When chalcopyrite AgInTe₂ is calculated with HSE06+SOC, the undoped thermopower S at 600 K with relaxation time inversely proportional to the DOS is -664 μV/K and the undoped thermopower S at 900 K with relaxation time inversely proportional to the DOS is -441 μV/K.
We ran hybrid DFT (HSE06) on a nearest-neighbor In_Ga–Zr_Ga pair in beta-Ga₂O₃ and found that its association energy for (In_Ga-Zr_Ga)⁺ formed from In_Ga⁰ + Zr_Ga⁺ (energy released on pairing) is 0.00 eV.
We ran DFT (r2SCAN) on MoMnP2 (P63/mmc) and found that its enthalpy of formation is -0.6 eV/atom.
We ran DFT (r2SCAN) on SrAlON (Pca2₁) and found that its refractive index for polarisation parallel to the a-axis is 1.947, its n (E ∥ b) is 1.995 and its nc is 1.950.
When orthorhombic Ba₂ZnAs₂(110) on rhombohedral Ge₄As₂Te₇(0001) is calculated with r2SCAN+rVV10, the ideal work of separation is 0.434 J/m2, the minimum interfacial distance is 3.29 Å and the interface dipole Δ is -2.03 eV.
When CaMg10Ag2 (Fmmm) is calculated with DFT (r2SCAN), the electric field gradient (EFG) Vzz at calcium nuclei is 0.30 ×10²¹ V/m², the quadrupole asymmetry parameter for calcium is 0.20, the magnitude of the Ca quadrupole coupling constant is 0.295 MHz, the max. NQR freq. (Ca) is 0.063 MHz, the electric field gradient (EFG) Vzz at silver nuclei is -4.02 ×10²¹ V/m² and the quadrupole asymmetry parameter for silver is 0.32.
We ran r2SCAN+U on rubidium lithium cobalt fluoride (Rb₂LiCoF₆) (Immm) and found that its hole eff. mass (c direction) is 23 m_0, its mh* along a is 33 m_0 and its hole effective mass along the b axis is 39 m_0.
We ran DFT (r2SCAN) on Ag₂SbOF₅ (Imm2) and found that its enthalpy of formation is -1.8 eV/atom.